{"formula": "Ca₂Zn₂Ge₃", "sg": "Cmcm, No. 63", "xc": "r2SCAN", "zinc 3d occupation number per atom": 10, "mean energy of the filled zinc 3d states measured from the Fermi level [eV]": -8.22, "germanium 4s occupation number per atom": 1.6, "mean energy of the filled germanium 4s states measured from the Fermi level [eV]": -9.18, "germanium 4p occupation number per atom": 3.7, "mean energy of the filled germanium 4p states measured from the Fermi level [eV]": -3.28}
{"formula": "Fm-3m Na2Se(111) on F-43m GaAs(100), fit 4", "xc": "r2SCAN+rVV10", "ideal work of separation [J/m^2]": 0.494, "minimum interfacial distance [Å]": 2.46, "interface dipole Δ [eV]": -1.85}
{"formula": "open-framework Si (Si24)", "case": "+1.6% [010] uniaxial strain, lateral dimensions fixed", "xc": "SevenNet-l3i5 (machine-learned potential)", "E(ε) − E(0) [meV atom⁻¹]": 2.560, "uniaxial stress σ (positive in tension) [GPa]": 2.308}
{"formula": "Ni₆PtB₃", "sg": "P2₁/m, No. 11", "xc": "r2SCAN", "3d-projected local density of states at the Fermi level per eV per nickel atom": 0.53, "5d-projected local density of states at the Fermi level per eV per platinum atom": 0.46, "2p-projected local density of states at the Fermi level per eV per boron atom": 0.21}